With PBE+D3(BJ), we obtain for Al4Se3Te3 (P2/m) a unit-cell volume (10 atoms) of 239.9 Å³ and a volume per atom of 23.99 Å³.
With PBEsol, we obtain for cubic AuPtTi6 (Pm-3) a volume of the conventional unit cell (Z = 1) of 125.8 Å³.